Simulation summary

1. AuCuIn<sub>2</sub>Ni<sub>2</sub> in #65: PBEsol+DMFT Sommerfeld coefficient γ 8.748 mJ/(mol K²)
2. Ca<sub>3</sub>Ga<sub>2</sub>Ge<sub>2</sub> in #71: r2SCAN distance to the convex hull 0.0 meV/atom, atomization energy per atom 3.52 eV atom⁻¹, Fermi-level density of states 0.24 per eV per atom, unenhanced Sommerfeld coefficient γ 3.92 mJ/(mol K²), density 4.01 g/cm3
3. rock-salt ZnO in Fm-3m: r²SCAN, harmonic, at constant volume harmonic heat capacity C<sub>V</sub> at 298 K (r2SCAN) 42.6 J/(mol K) [expt.: ZnO (zincite, P63mc): heat capacity = 40.25 J/(mol K) (298 K)]
4. Cr<sub>2</sub>Ru in #227, at 4.5 GPa: PBEsol+DMFT Sommerfeld coefficient γ 6.198 mJ/(mol K²)
5. CaPt<sub>2</sub>Y in #31: r2SCAN distance to the convex hull 0.0 meV/atom, atomization energy per atom 5.56 eV atom⁻¹, Fermi-level density of states 0.34 per eV per atom, unenhanced Sommerfeld coefficient γ 3.24 mJ/(mol K²), density 9.56 g/cm3, formation energy with SOC -1.121 eV atom⁻¹
6. CaPd<sub>2</sub>Sc in #123: r2SCAN distance to the convex hull 0.0 meV/atom, atomization energy per atom 4.39 eV atom⁻¹, Fermi-level density of states 0.53 per eV per atom, unenhanced Sommerfeld coefficient γ 4.96 mJ/(mol K²), density 6.27 g/cm3
7. lanthanum dioxycarbonate (La2O2(CO3)) in #15: r2SCAN heat capacity at 50 K and constant volume 29.6 J/(mol K), heat capacity at 100 K and constant volume 73.6 J/(mol K), heat capacity at 200 K and constant volume 120.8 J/(mol K), heat capacity at 298 K and constant volume 144.0 J/(mol K), heat capacity at 600 K and constant volume 175.2 J/(mol K), heat capacity at 1000 K and constant volume 188.8 J/(mol K)
8. Sr2NiSbO6 in I4/m: r²SCAN+U heat capacity at 50 K and constant volume 32 J/(mol K), heat capacity at 100 K and constant volume 92 J/(mol K), heat capacity at 200 K and constant volume 167 J/(mol K), heat capacity at 298 K and constant volume 202 J/(mol K), heat capacity at 600 K and constant volume 235 J/(mol K), heat capacity at 1000 K and constant volume 244 J/(mol K)
9. Cu<sub>2</sub>FeNi<sub>4</sub> in #12: r2SCAN distance to the convex hull 82 meV/atom, atomization energy per atom 4.43 eV atom⁻¹, Fermi-level density of states 0.86 per eV per atom, unenhanced Sommerfeld coefficient γ 14.21 mJ/(mol K²), density 9.05 g/cm3
10. RhSn in #221: PBEsol+DMFT Sommerfeld coefficient γ 3.724 mJ/(mol K²)
11. melt-quenched amorphous Ga–Se (13 at.% Ga and 87 at.% Se): r²SCAN+rVV10 (remark: a learned potential made the glass) lattice vibrational entropy at 300 K 5.16 k_B per atom, zero-point energy (ZPE) 25.3 meV/atom
12. Mo<sub>6</sub>NbTa<sub>2</sub>W<sub>3</sub> in #71: r2SCAN distance to the convex hull 3 meV/atom, atomization energy per atom 6.80 eV atom⁻¹, Fermi-level density of states 0.47 per eV per atom, unenhanced Sommerfeld coefficient γ 13.3 mJ/(mol K²), density 13.53 g/cm3, formation energy with SOC -0.127 eV atom⁻¹